DFT results

crystal & space group & functional & result \\
\hline
CrAsS & Pmn21 & r2SCAN & unit cell volume (6 atoms) 107.3 Å³ \\
rhombohedral InGaPAs & R3m & GFN1-xTB (tight binding) & unit cell volume (hexagonal axes) 293.1 Å³; number of formula units Z 3 \\